DFT results

Calculations on a (001) slab of Ti2AlO5 [#63] (4.8-Å-thick slab) with PBEsol+DMFT yield a γ of 28.856 mJ/(mol K²). With PBEsol+DMFT, we obtain for W4Co [#87] a γ of 28.575 mJ/(mol K²). With PBEsol+DMFT, we obtain for LiNi2As2 [Fmmm] a γ of 7.755 mJ/(mol K²). With PBEsol+DMFT, we obtain for In4CuO7 [#12] a γ of 4.22 mJ/(mol K²). Calculations on Cu2Ni2AsP [#99] with PBEsol+DMFT yield a γ of 10.032 mJ/(mol K²). Calculations on La2ZrTiSiGe [P2221] (1 + 1 superlattice) with PBEsol+DMFT yield a γ of 21.546 mJ/(mol K²). With PBEsol+DMFT, we obtain for Mg2Ni [#12] a γ of 3.792 mJ/(mol K²). Calculations on ZrIrCoAl [#216] (+1.2% equibiaxial strain in (001)) with PBEsol+DMFT yield a γ of 20.204 mJ/(mol K²).